| Formula | Symmetry | Method | Result |
|---|---|---|---|
| RbAgSc2S4 | P-6m2 | GGA-PBEsol | cell volume V (8 atoms) 168.1 Å³ |
| Ca1 In2 O6 Ti1 | R3, No. 146 | MACE-MPA-0+D3(BJ) (machine-learned potential) | cell volume V (hexagonal axes, Z = 3) 378.9 Å³; volume per atom 12.63 Å³ |
| Al1 I3 O9 | P6₃, No. 173 | SevenNet-l3i5 (machine-learned potential) | cell volume V (26 atoms) 385.0 Å³ |
| Ga1 O4 Sc1 Zn1 | R3m, No. 160 | HSE | cell volume V (hexagonal axes) 237.1 Å³; number of atoms in the cell 21 |
| monoclinic gallium sesquioxide | - | PET-MAD-S 1.6 (machine-learned potential) | cell volume V (20 atoms) 210.1 Å³ |
| As1 Br1 Pb1 Sr1 | Pmm2, No. 25 | PBE+D3(BJ) | cell volume V (4 atoms) 169.0 Å³ |
| As1 Ga2 N1 | P3m1, No. 156 | PET-OMat-S (machine-learned potential) | cell volume V 69.34 Å³; number of formula units Z 1 |
| Ag3 Nb1 Se1 Te3 | R3m, No. 160 | MACE-MPA-0+D3(BJ) (machine-learned potential) | cell volume V (hexagonal axes, 24 atoms) 730.6 Å³ |
| Al1 Co1 Ni1 Si1 | F4̄3m, No. 216 | r²SCAN | cell volume V 176.5 Å³; number of atoms in the cell 16 |
| γ-SrRh₂As₂ | - | GGA-PBEsol | cell volume V (10 atoms) 192.5 Å³ |
| C₄H₂Cl₂N₂ | P2₁/c, No. 14 | r2SCAN+rVV10 | cell volume V (Z = 4) 541.6 Å³ |
| C15 ZrV₂ | - | GGA-PBEsol | cell volume V 382.1 Å³; number of formula units Z 8 |
| As1 F1 Sn2 | Pmn2₁, No. 31 | rev-vdW-DF2 | cell volume V (Z = 2) 202.9 Å³ |
| Cu1 Ni6 Pt1 | P4/mmm, No. 123 | r²SCAN | cell volume V (Z = 1) 90.48 Å³; volume per atom 11.31 Å³ |
| wurtzite-stannite Cu₂HgGeS₄ | - | MACE-MPA-0+D3(BJ) (machine-learned potential) | cell volume V (Z = 2) 314.7 Å³; volume per atom 19.67 Å³ |
| Pd1 Pt1 Se4 | Pca2₁, No. 29 | r²SCAN | cell volume V 479.0 Å³; number of formula units Z 4 |
| Cu1 Rh1 | Pm3̄m, No. 221 | PET-OMat-S (machine-learned potential) | cell volume V (2 atoms) 26.19 Å³ |
| Ni8 P2 Sc1 | C2/m, No. 12 | MACE-MPA-0 (machine-learned potential) | cell volume V (Z = 2) 261.7 Å³ |
| C1 Ge3 | P6̄m2, No. 187 | GGA-PBEsol | cell volume V 139.0 Å³; number of atoms in the cell 8 |
| Ba2 Ca1 Ge2 O7 | P4̄2₁m, No. 113 | r2SCANh | cell volume V (Z = 2) 422.2 Å³ |
| Al2 O5 S1 Si2 | Cm, No. 8 | SevenNet-0 (machine-learned potential) | cell volume V 244.0 Å³; number of formula units Z 2 |
| Co5Pd3Si2Ge2 | Pmm2 | PET-OMat-S (machine-learned potential) | cell volume V (12 atoms) 151.6 Å³; volume per atom 12.63 Å³ |
| Cd1 Hg1 Se1 Te1 | Pm, No. 6 | MACE-MPA-0 (machine-learned potential) | cell volume V (8 atoms) 269.7 Å³ |
| Al6 Ta1 W1 | P4/mmm, No. 123 | PET-MAD-S 1.6 (machine-learned potential) | cell volume V (8 atoms) 121.6 Å³ |